Simulation summary

| Compound | Space group | Case | Functional | Adsorption energy of intact H2O (RPBE) [eV] |
|---|---|---|---|---|
| B2 FeCo | Pm-3m | (110) surface | RPBE | -0.19 |